Simulation summary

Calculations on orthorhombic Mo2Co5Rh [Amm2, orthorhombic] with MACE-MPA-0 (machine-learned potential) yield a transverse speed of sound in a polycrystal of 3.514 km/s and an elastic Debye temperature of 507.3 K.

Calculations on monoclinic Nb2Mo2C3 [C2/m, monoclinic] with DFT (r2SCAN) yield a shear modulus of 124 GPa, a Young's modulus of 316 GPa, a Poisson ratio of 0.27, a density of 8.10 g/cm³, a hydrostatic bulk modulus of 214 GPa and a universal anisotropy index of 1.7.